Calculated properties

Compound  Symmetry  Theory  v_L (polycrystal) [km/s]  S-wave velocity V_S of the polycrystalline aggregate [km/s]  Elastic Debye temperature [K]
CoCu₂O₄  Fd3̄m, cubic  r2SCAN+U, from the elastic constants  6.78  3.33  512